## Ni2GaAl (space group Fm-3m)
SCAN results
unit cell volume: 185.9 Å³
number of formula units Z: 4
volume per atom: 11.62 Å³

## BaVBiO6 (space group P312)
PET-OMAD-S (machine-learned potential) results
unit-cell volume: 139.8 Å³
number of atoms in the cell: 9

## CaLaAgSe3 (space group P2_1/m)
GGA-PBEsol results
conventional cell volume (Z = 2): 311.6 Å³
volume per atom: 25.97 Å³

## Zr3Ni2Si3 (space group Cmcm)
r²SCAN results
cell volume: 497.9 Å³
number of formula units Z: 4

## HgAl2Se4 (space group Fd-3m)
r2SCANh results
unit-cell volume (Z = 8): 1281 Å³
volume per atom: 22.88 Å³

## Ra2MoO4 (space group Pnma)
r²SCAN results
unit cell volume (28 atoms): 543.5 Å³

## Ca2Hg2Ti3GeO12 (space group P21/c)
r2SCANh results
conventional cell volume (40 atoms): 437.6 Å³

## PbSe2O5 (space group P21/c)
GGA-PBEsol results
volume of the unit cell: 494.5 Å³
number of formula units Z: 4